Computed values

When CsTlCaBr₆ in P312 is calculated with r2SCAN with spin–orbit coupling, the valence spin splitting is 14 meV, the valence spin splitting coefficient α is 0.06 eV Å and the conduction spin splitting is 0.00 meV.
When Sc4Ti3O12 in P1 is calculated with r2SCAN with spin–orbit coupling, the valence spin splitting is 0.00 meV and the conduction spin splitting is 0.00 meV.
When Cs₃MgSn₂Cl₉ in P3̄m1 is calculated with r2SCAN with spin–orbit coupling, the valence spin splitting is 0.00 meV, the valence spin splitting coefficient α is 0.00 eV Å, the conduction spin splitting is 0.00 meV and the conduction spin splitting coefficient α is 0.00 eV Å.
We ran r2SCAN with spin–orbit coupling on stibnite (antimony trisulfide) and found that its valence spin splitting is 0.00 meV, its valence spin splitting coefficient α is 0.00 eV Å, its conduction spin splitting is 0.00 meV and its conduction spin splitting coefficient α is 0.00 eV Å.